Calculated properties

| formula | symmetry | functional | remark | result |
|---|---|---|---|---|
| BaCdSiSe4 | I222 | r2SCAN+rVV10 | - | conventional cell volume (14 atoms) 409.2 Å³ |
| Al₃NTe₃ | P6₃/m | r2SCAN+rVV10 | - | volume of the unit cell (Z = 2) 401.2 Å³ |
| Hf₄SiC₂As | P6̄m2 | DFT-HSE06 | - | volume of the unit cell 125.1 Å³; number of formula units Z 1; volume per atom 15.64 Å³ |
| MnGaSr₂O₅F | Pmmm | MACE-MPA-0 (machine-learned potential) | not the ground state | conventional cell volume (Z = 1) 120.5 Å³ |
| Hg4ZnTe5 | I-4m2 | AM05 | - | unit cell volume (20 atoms) 693.0 Å³ |
| GaPt₂ | Fm3̄m | DFT-r2SCAN | - | volume of the conventional unit cell (12 atoms) 196.8 Å³; volume per atom 16.40 Å³ |
| PbV₃ | Cmcm | DFT-r2SCAN | - | volume of the unit cell (Z = 4) 255.4 Å³ |
| In₇MgRb₂ | P4̄m2 | r2SCAN+rVV10 | - | unit cell volume (10 atoms) 300.9 Å³; volume per atom 30.09 Å³ |
| ZnRh₂Zr | P4/mmm | DFT-r2SCAN | - | conventional cell volume 60.84 Å³; number of atoms in the cell 4 |
| half-Heusler NiDySb | - | PET-OMat-S (machine-learned potential) | - | cell volume V (12 atoms) 255.6 Å³ |
| Nb₂EuO₆ | P4/mmm | DFT-PBEsol | - | unit cell volume 121.6 Å³; number of atoms in the cell 9; volume per atom 13.51 Å³ |
| Al₃Co₂ | P3̄m1 | DFT-PBEsol | - | cell volume (Z = 1) 66.55 Å³ |
| tetraphosphorus trisulfide diiodide | Pnma | r2SCAN+rVV10 | - | volume of the unit cell (36 atoms) 1007 Å³; volume per atom 27.97 Å³ |
| SnZrSe₃ | Pnma | HSE06+D3 | - | cell volume 505.0 Å³; number of formula units Z 4 |
| Mg₃Ba₃SbAs₂H₃ | R3 | PBEsol+D3(BJ) | doubtful: it relaxed to a cell whose proportions differ from the given one's by over 8% | cell volume V (hexagonal axes) 761.3 Å³; number of atoms in the cell 36 |
| rhombohedral perovskite potassium niobate | - | r2SCANh | - | unit cell volume (hexagonal axes, Z = 3) 193.4 Å³ |
| silicon dicarbodiimide | Pn3̄m | DFT-PBE | - | unit cell volume (Z = 2) 299.0 Å³ |
| CuPt-ordered GaInSb₂ | R3m | PET-OMat-S (machine-learned potential) | - | volume of the conventional unit cell (hexagonal axes) 399.9 Å³; number of formula units Z 3; volume per atom 33.33 Å³ |
| wurtzite zinc sulfide | - | DFT (LDA) | - | conventional cell volume 74.85 Å³; number of formula units Z 2; volume per atom 18.71 Å³ |
| Ge₃Sn₂SiN₈ | Pm | PBEsol+D3 | - | unit cell volume (14 atoms) 187.4 Å³ |
| titanium monotelluride | I4₁md | MACE-MPA-0 (machine-learned potential) | - | unit cell volume 169.5 Å³; number of formula units Z 4 |
| KRbS | Pnma | SCAN | - | unit cell volume (12 atoms) 386.7 Å³ |
| kappa-phase Mo₄Hf₉S | - | DFT-r2SCAN | - | unit-cell volume 552.7 Å³; number of formula units Z 2 |
| Ga₇As₂Sb₅ | R3m | PET-OMAD-S+D3(BJ) (machine-learned potential) | - | unit cell volume (hexagonal axes, 42 atoms) 1087 Å³; volume per atom 25.89 Å³ |
| Sc₃AsSeS | Imm2 | DFT-PBEsol | - | conventional cell volume 226.1 Å³; number of formula units Z 2 |
| GaBiO₄ | P2/c | DFT-r2SCAN | - | cell volume (12 atoms) 137.5 Å³ |
| PdRuP | F4̄3m | DFT-r2SCAN | - | cell volume V 171.7 Å³; number of formula units Z 4 |
| Zr2Se3S | R-3m | DFT-r2SCAN | - | volume of the unit cell (hexagonal axes) 934.6 Å³; number of formula units Z 6 |
| Au2O2Se | I4/mmm | PBE+D3 | - | volume of the unit cell (10 atoms) 148.2 Å³ |
| Ac2UNpN6 | Fm-3m | DFT-r2SCAN | - | unit cell volume (Z = 4) 631.2 Å³ |
| PbCu₂SeS₂ | Cc | DFT-PBEsol | - | unit cell volume 518.9 Å³; number of atoms in the cell 24 |
| NiGeTeO₆ | R3 | DFT-r2SCAN | - | unit-cell volume (hexagonal axes, 27 atoms) 286.7 Å³ |